First-principles data

## Fe₂Si (space group #164), +0.8% axial strain in the [0001] direction
PBEsol+DMFT results
maximum long-time d-shell magnetic moment in the paramagnetic phase: 2.302 μB
largest instantaneous d-electron local moment: 2.573 μB

## Lu(IO₃)₃ (space group #14)
r²SCAN results
hole eff. mass (11° from a): 6.0 m₀
hole mass along the b-axis: 12 m₀
hole effective mass at 11 degrees from the direction perpendicular to the ab plane: 16 m₀

## Cu3MgFe2O8 (space group R-3m)
r²SCAN+U results
rms vibrational amplitude of copper along a single axis at T = 0 K: 0.037 Å
rms vibrational amplitude of magnesium along a single axis at T = 0 K: 0.048 Å
rms vibrational amplitude of iron along a single axis at T = 0 K: 0.039 Å
rms vibrational amplitude of oxygen along a single axis at T = 0 K: 0.056 Å

## LiTcO₄·3H₂O (space group #186)
r²SCAN+rVV10 results
spontaneous polarization Ps: 57.9 μC/cm²
ferroelectric switching barrier (upper bound): 138 meV per atom
upper bound on the polar well depth: 138 meV per atom
upper bound on the theoretical polarization switching field: 104 MV/cm
total-energy difference E(nonpolar reference) − E(polar): 138 meV per atom

## Sc4CuIn3 (space group P4/mmm)
r²SCAN results
net spin moment: 0.00 μ_B/atom

## amorphous Ge₄₈S₄₇Se₅
r²SCAN+rVV10 results
remark: a learned potential made the glass; this method failed its lab check; its conductivities tend to be low
harmonic Allen-Feldman heat conductivity at room temperature: 0.246 W m-1 K-1
thermal diffusivity α at room temperature: 0.156 mm²/s

## K₂CaEuSb₂ (space group #115)
r²SCAN+rVV10 results
largest sphere-integrated spin magnetic moment: 6.91 μB

## Pt₄Cu₃Zn (space group #139)
r²SCAN results
density of states at the Fermi energy including spin-orbit interaction: 0.43 per eV per atom
cohesion energy calculated with SO coupling: 4.49 eV per atom